First-principles data

Calculations on Al-on-Al(100) growth (strain −2%, substrate temperature 290 K, deposition rate 3 ML/s) with VASP (PBE) yield a step-descent barrier of 0.279 eV, a decimal logarithm of the island density per square centimetre of 12.85, an exposed seed area fraction after 1 ML of deposition of 3.04 % and a fraction of atoms that exchange places with seed atoms of 0.0 %.